According to r²SCAN, Al1 Cr3 S8 Zn2 in R-3m has an effective hole mass parallel to the ab plane of 2.3 m0 and a mh* (∥ c) of 2.1 m0. According to r2SCAN+rVV10, amorphous niobium titanium tantalum tellurium oxide (Nb0.19Ti0.12Ta0.06Te0.63O2.125) (remark: a learned potential made the glass; this method failed its lab check; its conductivities tend to be low) has a 600 K thermal conductivity by the Allen-Feldman (AF) method of 0.725 W m⁻¹ K⁻¹.